We ran DFT-r2SCAN on Sr2Ge (Fm-3m) and found that its bulk elastic modulus is 30 GPa.

When Ti2Ta5 (C2/m) is calculated with DFT-r2SCAN, the bulk elastic modulus is 168 GPa.

When La4Bi2Sb (I-42d) is calculated with r2SCAN+rVV10, the bulk elastic modulus is 50 GPa.

We ran r2SCAN+rVV10 on Hf2PS2 (R-3m) and found that its bulk elastic modulus is 53 GPa.

When ZrSSe (Pnma) is calculated with DFT-PBEsol, the bulk elastic modulus is 79 GPa.

We ran DFT-r2SCAN on AgCuAl2S4 (I-42m) and found that its bulk elastic modulus is 81 GPa.

When YV6Sn2Ge4 (P6/mmm) is calculated with DFT-r2SCAN, the bulk elastic modulus is 148 GPa.

We ran DFT-PBEsol on LaScPt2Ga2 (P-3m1) and found that its bulk elastic modulus is 112 GPa.

We ran DFT-r2SCAN on YPt2CuAl (I-4m2) and found that its bulk elastic modulus is 137 GPa.

We ran SevenNet-l3i5+D3(BJ) (machine-learned potential) on In3Ga2AsNSb3 (P1) and found that its bulk elastic modulus is 39 GPa.

When BaN2 (I4/mmm) is calculated with DFT-PBEsol, the bulk elastic modulus is 66 GPa.

We ran r2SCAN+rVV10 on Ti3Se2 (I4/mmm) and found that its bulk elastic modulus is 62 GPa.